| Formula | Symmetry | Functional | Result |
|---|---|---|---|
| Rb2Cu3RhF12 | R-3m | r2SCAN+U | mean atomic volume 15.6 Å³ per atom |
| Cd3ZnS4 | P-43m | r2SCAN meta-GGA | largest electro-optic tensor element r_ij 3.42 pm/V; largest product of the cubed refractive index and the Pockels coefficient 44.2 pm/V; maximum n³r/ε with ε along the applied field 4.88 pm/V; refractive index (RI) 2.347 |